DFT results

Boltzmann equation in r²SCAN+rVV10 predicts that tetragonal ordered Mg0.25Cd0.25Zn0.5Se (I-42m) has a relative coherence contribution to the lattice thermal conductivity at room temperature (dispersion-corrected r2SCAN) of 2.00 %, an anisotropy factor κ_lat(max)/κ_lat(min) at room temperature from the BTE with the r2SCAN meta-GGA of 1.11, a lattice thermal conductivity along the least conductive direction at room temperature (BTE, r2SCAN) of 6.58 W/(m K), an average frequency-normalised phonon broadening at room temperature from r2SCAN including dispersion interactions of 1.1 % and a BTE-calculated mean phonon thermal conductivity κph at room temperature using the r²SCAN functional of 7.07 W/(m K).